Ca6Mg2In in P-3m1 was studied in r²SCAN, where its interband imaginary permittivity ε″ at 3 eV equals 4.1 and its interband imaginary permittivity ε″ at 5 eV equals 2.7. Sr4CuAgN2 in Amm2 was studied in r²SCAN, where its interband imaginary permittivity ε″ at 3 eV equals 6.1 and its interband imaginary permittivity ε″ at 5 eV equals 2.8.